{"formula": "In4Bi3As", "sg": "Pm-3m", "xc": "r2SCAN+rVV10", "plasma frequency anisotropy ω_p,mid/ω_p,max along the principal axes": 1, "integrated solar absorptance A_sol of an optically flat surface [%]": 23, "daylight transmittance at a film thickness of 10 nm [%]": 12, "plasmonic figure of merit −ε′/ε″ at 532 nm": 1.34, "power reflection coefficient at 532 nm [%]": 80, "variation of reflectance R with polarisation at 532 nm [points]": 0}